Simulation summary

Compound & Symmetry & Theory & Result \\
\hline
orthorhombic perovskite GaO3Y & - & r²SCAN & cell volume V (20 atoms) 219.6 Å³ \\
GeSn3Si2N8 & Pm & PET-OMat-S (machine-learned potential) & cell volume (14 atoms) 196.7 Å³; volume per atom 14.05 Å³ \\
Br6Ra2Sr & I4/mmm, tetragonal & r2SCAN+rVV10 & cell volume V (Z = 2) 681.3 Å³ \\
CuMg11Sr & C2/m, monoclinic & r²SCAN & cell volume 608.1 Å³; number of atoms in the cell 26 \\
Pt2S7SeSn2 & Cm, monoclinic & PET-OMat-S (machine-learned potential) & unit-cell volume (24 atoms) 560.0 Å³ \\
SrCaInN & P4/nmm & r2SCAN+rVV10 & unit-cell volume 185.4 Å³; number of formula units Z 2; volume per atom 23.17 Å³ \\
CoGeTi & P63mc, hexagonal & r²SCAN & volume of the conventional unit cell 82.95 Å³; number of atoms in the cell 6; volume per atom 13.82 Å³ \\
Ba2F2Te2Zn & P-4m2, tetragonal & PBE0 & unit cell volume 188.7 Å³; number of formula units Z 1; volume per atom 26.96 Å³ \\